{"formula": "Rh₆RuCr", "sg": "P4/mmm, tetragonal", "xc": "DFT-r2SCAN", "magnetic moment [μB/formula unit]": 0.00}
{"formula": "Mn₂TiNa₆F₁₈", "sg": "P3̄m1, trigonal", "xc": "DFT-r2SCAN", "remark": "another spin order may be lower", "magnetic moment [μB/formula unit]": 5.99}